We ran LAK on Pb2BO3Br (space group No. 150) and found that its hole conductivity effective mass (directional harmonic mean) is 1.127 m_e.
We ran HSE06 on a neutral Sr vacancy (V_Sr) (next to 4 F and 5 O) in FeSr2O3F (space group No. 107) (28-atom cell, from the pure elements) (remark: doubtful) and found that its E_form is 7.7 eV.